DFT results

Q: What does r2SCAN give for Ba2SeSI2 (#5)?
A: The unit cell volume is 462.6 Å³ and the number of formula units Z is 2.

Task: estimate the PBEsol result for AlCo2Ni (P21/m).
Answer: unit cell volume (Z = 2) 88.62 Å³ and volume per atom 11.08 Å³

Q: What does MACE-MPA-0 (machine-learned potential) give for CaBa5 (#38)?
A: The unit cell volume is 715.0 Å³ and the number of atoms in the cell is 12.

Task: estimate the r2SCAN result for Pb5Se5O (#12).
Answer: unit cell volume 617.3 Å³ and number of formula units Z 2